LuWO4Cl (space group P-1) / r²SCAN / unit cell volume (Z = 2): 235.5 Å³ / volume per atom: 16.82 Å³
ZnCoFe2V2O10 (space group Pmn21) / r²SCAN+U / conventional cell volume (Z = 2): 409.0 Å³ / volume per atom: 12.78 Å³
CdVO2Se (space group P4/mmm) / PBEsol / cell volume (5 atoms): 72.62 Å³
ZrTiSi3 (space group Cmmm) / r²SCAN / unit cell volume: 342.1 Å³ / number of formula units Z: 4
La2CuZnAl6 (space group P4mm) / r²SCAN / cell volume (10 atoms): 199.2 Å³
brunogeierite (iron orthogermanate) / rev-vdW-DF2 / volume of the unit cell (Z = 8): 592.5 Å³
Sr2HfGeO6 (space group Fm-3m) / r²SCAN / unit cell volume (40 atoms): 492.8 Å³
BeTiF6 (space group Fm-3m) / r²SCAN / volume of the unit cell (Z = 4): 375.4 Å³
Sr2As6O11 (space group P1) / r²SCAN / unit cell volume (19 atoms): 300.6 Å³ / volume per atom: 15.82 Å³
Ga3As2Sb (space group Imm2) / PET-OMat-S (machine-learned potential) / unit-cell volume (12 atoms): 309.4 Å³
aluminum arsenide (AlAs) (space group P42/mnm) / r²SCAN / unit-cell volume: 191.7 Å³ / number of formula units Z: 4
antifluorite sodium selenide / r²SCAN / cell volume V (Z = 4): 311.2 Å³
alpha-alumina (space group R-3c) / r²SCAN+rVV10 / cell volume V (hexagonal axes, Z = 6): 253.7 Å³
zinc ferrite (ZnFe2O4) (space group Imma) / HSE06 / volume of the unit cell (Z = 4): 296.6 Å³ / volume per atom: 10.59 Å³
tin selenide (SnSe) (space group P3m1) / vdW-DF-cx / conventional cell volume (Z = 1): 56.72 Å³
PbGeSi2O8 (space group Immm) / r²SCAN / cell volume (24 atoms): 231.1 Å³